Computed values

Crystal, Symmetry, System, Theory, Remark, Result
YBi₃Ti₃O₁₂, Pc, -, r2SCAN meta-GGA, -, electron mass parallel to the c-axis 0.85 m_0; electron effective mass m_e* along the b direction 0.90 m_0
Rb₂RhCl₂F₄, I4/mmm, -, r2SCAN meta-GGA, -, net magnetization 0.1 Bohr magnetons per atom
Pb₂SnCdTe₄, R3m, R3m order with 20% unlike pairs, PET-OMAD-S (machine-learned potential), -, cell volume per atom 31 Å^3/atom
Eu₂YbNbO₆, P2₁/c, -, r2SCAN meta-GGA, -, net magnetization 1.3 Bohr magnetons per atom
HoBi, Fm3̄m, n-type conduction, HSE06 hybrid DFT, -, largest ratio of power factor to scattering time at 300 K 1.0 ×10¹⁰ W/(m K² s); largest ratio of power factor to scattering time at 600 K 4.1 ×10¹⁰ W/(m K² s); largest ratio of power factor to scattering time at 900 K 8.9 ×10¹⁰ W/(m K² s)
ordered Mg₀.₂₅Zn₀.₇₅Te, I4̄2m, -, r2SCAN and r2SCAN+rVV10, -, static ε_r 10
Sr₆PdP, C2/m, -, r2SCAN+rVV10, -, ρ × λ (worst axis) 71.9 ×10⁻¹⁶ Ω m²; current spin polarization -23 %
Nb4Rh4Sn3Sb, P-43m, -, r2SCAN meta-GGA, doubtful: two programs disagree under PBEsol, DOS near E_F (about ±0.4 eV) 0.881 states/eV per atom
RuCoGa₂, C2/m, -, r2SCAN meta-GGA, -, unit-cell parameter c 2.975 angstrom; crystallographic density D_x 9.866 g/cm3; mean nearest-neighbour (NN) spacing 2.539 angstrom; average distance from Ru to its 8 nearest neighbors 2.539 angstrom
BiIn₃S₄, Cc, Bi vacancy, r2SCAN+rVV10 with HSE06 band edges, further charges may be stable, (+/-) level relative to the valence band maximum 0.99 eV; (+/-) level's depth below the conduction band minimum 0.21 eV
Sb₂Te₂Se(0001) [R3̄m]/Bi₂Se₃O₁₀(100) [C2/c] interface, -, -, r2SCAN+rVV10 with HSE06 band edges, -, VBM of Sb₂Te₂Se relative to Bi₂Se₃O₁₀ 4.37 eV; CBM of Sb₂Te₂Se relative to Bi₂Se₃O₁₀ -0.114 eV
Rb3NaAu2Sb2, Pm, -, r2SCAN+rVV10 shifted to the HSE06 gap, -, calculated absorption onset relative to the band gap 0.41 eV; energy at which direct absorption first reaches 10 per micrometre 2.24 eV; direct contribution to the absorption coefficient at 589 nm 3.0 per μm; maximum theoretical PV efficiency for a 0.5-micrometer-thick absorber (direct absorption only) 23.5 %
Ag₂PdIrF₈(010), P1̄, "Ag-terminated, with F beneath", r2SCAN meta-GGA, -, displacement of surface silver atoms away from the middle of the slab -1.00 angstrom
Ba2CdSeO6, Fm-3m, -, HSEsol, -, electron effective mass 0.24 m_0
Cd0.893Mg0.107SiAs2, I-42d, random alloy, HSE06 hybrid DFT, -, calculated energy band gap 1.5 eV
LuCoZn, Imma, -, r2SCAN meta-GGA, -, min. optical phonon freq. at Γ (imag. as negative) 70.74 cm^-1
Y₃Zn₄Si₂, C2/m, -, r2SCAN meta-GGA, -, ρ × λ (worst axis) 46.3 ×10⁻¹⁶ Ω m²
crystalline TiWC2 on amorphous HfSiO4 with 2 O/nm² between them, -, -, r2SCAN with HSE06 band edges, a learned potential made the glass; doubtful, Schottky barrier to the valence band 3.353 eV
Ca₁₂Ni₆In, Im3̄, -, r2SCAN meta-GGA, -, Bader volume averaged over Ca sites 18.3 Å3; Bader volume averaged over Ni sites 35.2 Å3; Bader volume averaged over In sites 67.5 Å3
CsO₃, P2₁/c, -, r2SCAN meta-GGA, -, O–O nearest-neighbor distance 1.34 angstrom; minimum cesium–oxygen bond distance d_min 3.13 angstrom
CdBeTe₂, I4̄2d, Co incorporated on the Cd sublattice, HSE06 hybrid DFT, -, (0/-) level relative to the valence band maximum 1.62 eV; (0/-) level's depth below the conduction band minimum 1.11 eV
Na₂BiS₃, P1̄, -, r2SCAN meta-GGA, -, EFG V_zz (Bi) -34.7 ×10²¹ V/m²; electric field gradient asymmetry η at the bismuth nucleus 0.99; Bi NQCC (absolute value) 354 MHz; maximum bismuth nuclear quadrupole resonance (NQR) frequency 54.1 MHz
Ti3CuN, Cmcm, -, r2SCAN meta-GGA, -, R(450 nm) 47 %; R(550 nm) 50 %; R(633 nm) 55 %; R(650 nm) 57 %
chalcopyrite AgAlSe₂, -, Ag vacancy, HSE06 hybrid DFT, -, (0/-) level relative to the valence band maximum 0.12 eV; (0/-) level's depth below the conduction band minimum 2.19 eV